Calculated properties

Within GGA-PBE, vacancy-ordered double perovskite potassium hexachlorotitanate(IV) [#225] is found to have a conventional cell volume of 1012 Å³ and a number of formula units Z of 4.
Within r2SCAN meta-GGA, CsAg3F9 [P6/mmm] is found to have a conventional cell volume of 224.8 Å³, a number of atoms in the cell of 13 and a volume per atom of 17.29 Å³.
rhombohedral ordered Mg₁.₅Zn₀.₅TiO₄ [#166] was studied in r2SCAN meta-GGA, where its conventional cell volume (hexagonal axes, 42 atoms) equals 443.5 Å³.
Ca3Mn2N2F4 [Immm] was studied in HSE06 hybrid DFT, where its conventional cell volume (Z = 2) equals 305.8 Å³.
Within optB88-vdW, TiTe [P-6m2] is found to have a conventional cell volume of 42.99 Å³, a number of atoms in the cell of 2 and a volume per atom of 21.49 Å³.
Within r2SCAN meta-GGA, monoclinic vanadium antimonate (VSbO₄) [#15] is found to have a conventional cell volume (24 atoms) of 318.0 Å³ and a volume per atom of 13.25 Å³.
tetragonal MoRh [#123] was studied in HISS, where its conventional cell volume equals 28.20 Å³ and its number of atoms in the cell equals 2.
monoclinic CuPt₂ScO₆ [#3] was studied in r2SCAN meta-GGA, where its conventional cell volume (Z = 2) equals 225.0 Å³ and its volume per atom equals 11.25 Å³.
cubic rubidium calcium trichloride was studied in SCAN, where its conventional cell volume equals 154.2 Å³, its number of atoms in the cell equals 5 and its volume per atom equals 30.84 Å³.
trigonal Sn₃Pb₃Si₂ [#156] was studied in DFT-LDA, where its conventional cell volume (8 atoms) equals 245.0 Å³.
Cu2SBr [I-42d] was studied in HSE06 hybrid DFT, where its conventional cell volume equals 332.2 Å³ and its number of formula units Z equals 4.
Within GGA-PBEsol, tetragonal ScZrSi₂P₂ [#99] is found to have a conventional cell volume (Z = 1) of 100.1 Å³ and a volume per atom of 16.68 Å³.